CsCe12O24 (space group P2/m)
functional: r2SCAN
remark: the magnetic order is undecided
net magnetization: 0.0 Bohr magnetons per atom

C6H12BNO6 (space group C2221)
functional: HSE06
computed bandgap: 6.7 eV